Compound, Space group, System, Functional, Remark, Result
Fddd TiGe₂(010) deposited on P3̄m1 ZrS₂(0001), -, -, r2SCAN+rVV10, -, d_min (film–substrate) 2.59 Å; interfacial dipole -0.75 eV
monoclinic YSc₃S₆, #11, T = 300 K, r2SCAN, -, median speed of heat-carrying phonons along the highest-κ direction 2.2 km/s; median τ of heat-carrying phonons along the κ_max direction 4.0 ps
tetragonal Ca₅Pt₄Au, #123, -, r2SCAN, -, modulus of elasticity in shear 32.4 GPa; E-modulus 84.6 GPa; lateral contraction ratio ν 0.31; ρ 9.15 g/cm³; K 72.4 GPa; A^U 0.06
tetragonal Cu₂BeSiTe₄(110) slab, #82, -, r2SCAN+rVV10, may be polar, E_surf 0.6 J/m²
triclinic C₆H₃O₂NCl₂, #2, -, HSE06, -, calculated energy gap 3.3 eV
"Hf3Si2 on Si(111), with segregated Ga", -, -, r2SCAN with HSE06 band edges, this method failed its lab check, Schottky barrier to the conduction band 0.49 eV; Schottky barrier to the valence band 0.63 eV
tetragonal CdZnO₂, #115, hole transport, r2SCAN with spin–orbit coupling, "The undoped crystal's own electrons and holes change the coefficient by 10 μV/K or more up to 10¹⁹ per cm³ at 600 K and up to 10²⁰ at 900 K, and the second set's often at heavier doping and lower temperature too. Those values, of which some even have their sign reversed, hang on the gap, and on giving electrons and holes the same relaxation time. r2SCAN usually makes a gap too narrow. HSE06 gives these bands a gap of 1.44 eV", Seebeck coefficient S at T = 300 K and doping concentration 1e+18 cm⁻³ 613 μV K⁻¹; Seebeck coefficient S at T = 300 K and doping concentration 1e+19 cm⁻³ 418 μV K⁻¹; Seebeck coefficient S at T = 300 K and doping concentration 1e+20 cm⁻³ 231 μV K⁻¹; Seebeck coefficient S at T = 300 K and doping concentration 1e+21 cm⁻³ 95 μV K⁻¹
zircon-type LuVO4, I41/amd, "Lu vacancy, in the growth that favours it most", r2SCAN with HSE06 band edges, further charges may be stable, "E_f(q = -3, EF = E_VBM) 11.67 eV"
tetragonal GeVO₄, #109, T = 300 K, r2SCAN+U, -, median mean free path of heat-carrying phonons 49 nm; median group velocity of heat-carrying phonons 4.5 km/s; median lifetime of heat-carrying phonons 9.7 ps
rhombohedral Bi₂Ti₃(PO₄)₆, #146, -, r2SCAN, -, energy above the convex hull 66 meV per atom; atomisation energy per atom 5.54 eV/atom; ρ 4.08 g/cm³; SOC-corrected formation energy -2.447 eV/atom
tetragonal RhZn₂In, #119, -, LDA, -, cell volume per atom 15 Å³/atom
monoclinic C₄H₁₄CoN₂O₆P₂, #15, -, r2SCAN+rVV10, -, energy above the convex hull 126 meV per atom; atomisation energy per atom 4.30 eV/atom; ρ 1.92 g/cm³
orthorhombic CsAgThS₃, #63, -, r2SCAN+rVV10, -, me* 1.40 m0
delafossite copper tantalum nitride, -, hole transport, HSE06 with spin–orbit coupling, -, maximum S²σ/τ at 300 K for abs(S) ≥ 100 μV/K 42 ×10¹⁰ W/(m K² s)
hexagonal AgCuSi, #187, -, SevenNet-0 (machine-learned potential), doubtful: it relaxed to a cell whose proportions differ from the given one's by over 8%, lowest Γ-point phonon frequency excluding acoustic modes (imaginary reported as negative) 63.02 cm-1
tetragonal Ba₂CuGa₇, #99, -, r2SCAN, -, compression modulus 56 GPa
Na3BS3, C2/c, holes, r2SCAN with spin–orbit coupling, -, highest power factor normalised by the relaxation time at 300 K 23 ×10¹⁰ W/(m K² s); highest power factor normalised by the relaxation time at 600 K 37 ×10¹⁰ W/(m K² s); highest power factor normalised by the relaxation time at 900 K 39 ×10¹⁰ W/(m K² s)
monoclinic GeAsP, #5, -, r2SCAN+rVV10, -, 1L electron affinity 3.77 eV; layer height h from lowest to highest nucleus 3.08 Å; layer strain upon isolation from the bulk 0.0 %; basal spacing of the crystal 6.00 Å; shortest distance between atoms in adjacent layers 3.48 Å
cubic TiCrMnAl, #216, -, r2SCAN with spin–orbit coupling, -, μ_orb of Ti (spins ∥ a) -0.006 Bohr magnetons; μ_orb of Cr (spins ∥ a) -0.010 Bohr magnetons; μ_orb of Mn (spins ∥ a) 0.012 Bohr magnetons
monoclinic NaTl₃In₂Br₆, #12, -, r2SCAN with spin–orbit coupling, -, valence-band spin splitting Δv 0.00 meV; linear spin-splitting coefficient for holes 0.00 eV Å; CB spin splitting 0.00 meV; linear spin-splitting coefficient of the conduction band 0.00 eV Å
triclinic NaCeCu₂Cl₈, #2, -, HSE06, -, largest absolute integrated magnetization in any Cu atomic sphere 0.37 Bohr magnetons
orthorhombic Ba₂BiSbS₅, #36, -, r2SCAN with spin–orbit coupling, "The undoped crystal's own electrons and holes change the coefficient by 10 μV/K or more up to 10²⁰ per cm³ at 300 K, up to 10²⁰ at 600 K and up to 10²⁰ at 900 K, and the second set's often at heavier doping and lower temperature too. Those values hang on the gap, and on giving electrons and holes the same relaxation time. r2SCAN can close a real gap. HSE06 gives these bands a gap of 0.22 eV", thermoelectric power of the undoped crystal at 300 K with density-of-states scattering -44 μV K⁻¹
Ca5MnO6, C2/m, -, r2SCAN, -, bulk modulus 122 GPa; modulus of elasticity in shear 74 GPa; E-modulus 185 GPa
tetragonal SmSbTe(100) slab, #129, "SmSbTe-terminated, with SmSbTe beneath", r2SCAN+rVV10, -, vacuum work function 4.4 eV